DFT results

[r2SCAN] Sc6Pd5Sb in Cmmm: field gradient Vzz (Sb) = 2.17 ×10²¹ V/m², field gradient's asymmetry (Sb) = 0.95, quadrupole coupling size (Sb) = 28.5 MHz, highest NQR line (Sb) = 7.60 MHz
[r2SCAN] TaReGe in P-62m, on the lattice of TaCrGe: density of states within about 0.2 eV of the Fermi level = 0.645 states/eV per atom